First-principles data

1. Mg2YPt2 (I4/mmm): HSE06 hybrid DFT volume 20 Å³ per atom
2. La3YSb4 (Cmmm): WC density of states within about 0.2 eV of the Fermi level 0.137 states/eV per atom